First-principles data

InCrO2 [R-3m] by DFT-LDA → DOS within ~0.4 eV of EF 0.386 states/eV per atom, spin polarization near EF 72.53 %, maximum spin magnetic moment on a single atom 2.659 μB
Ti3PtO [I4/mcm] by r²SCAN-L → DOS within ~0.4 eV of EF 0.957 states/eV per atom
TaNbMoMn [P4mm] by r2SCAN meta-GGA → DOS within ~0.4 eV of EF 0.624 states/eV per atom
SrCu3O4 [P4/mmm] by BEEF-vdW → DOS within ~0.4 eV of EF 0.299 states/eV per atom, spin polarization near EF 24.05 %, maximum spin magnetic moment on a single atom 0.441 μB
Mo2NbW5 [Cmmm] by optB88-vdW → DOS within ~0.4 eV of EF 0.493 states/eV per atom
Zr2InN [P21/m], O substituting for N, 1 in 8 by GGA-PBEsol → DOS within ~0.4 eV of EF 0.533 states/eV per atom
Fe2Co2PtNi7 [P4/mmm], Pb replacing Pt, 1 out of 4 by r2SCAN meta-GGA → DOS within ~0.4 eV of EF 0.778 states/eV per atom, spin polarization near EF -60.83 %, total spin magnetic moment of the cell 57.34 μB, maximum spin magnetic moment on a single atom 3.096 μB
Hf4CO2N [P4/mmm] by r2SCAN meta-GGA → DOS within ~0.4 eV of EF 0.338 states/eV per atom
Ta2WSnS8 [P3m1], using the Ta2WSnSe8 cell parameters by HSE06 hybrid DFT → DOS within ~0.4 eV of EF 0.313 states/eV per atom
Sr2TaNb4O9 [P4/mmm], Se replacing O (next to 2 Ta), 1 out of 18 by HSE06 hybrid DFT → DOS within ~0.4 eV of EF 0.146 states/eV per atom
HfSi [C2/c] by GGA-PBEsol → DOS within ~0.4 eV of EF 0.299 states/eV per atom, G_VRH 101.2 GPa, Hill Young's modulus EH 251.0 GPa, Poisson's ratio νH in the Hill approximation 0.240, aggregate compressional wave velocity VP 5.357 km s⁻¹, isotropic aggregate VS 3.131 km s⁻¹
TiV2CrN4 [Imma], Imma ordered phase, 62% dissimilar pairs by SOGGA (remark: doubtful) → DOS within ~0.4 eV of EF 0.620 states/eV per atom, spin polarization near EF -10.84 %, maximum spin magnetic moment on a single atom 2.070 μB
Sc2CoSi2 [C2/m] by GAM → DOS within ~0.4 eV of EF 0.708 states/eV per atom
TaWS3Se, atomically thin sheet by r2SCAN meta-GGA → DOS within ~0.4 eV of EF 0.365 states/eV per atom
SrAgGa3 [Fmm2] by HISS → DOS within ~0.4 eV of EF 0.296 states/eV per atom
Ti3NbC3 [Cmcm] by revTPSS → DOS within ~0.4 eV of EF 0.378 states/eV per atom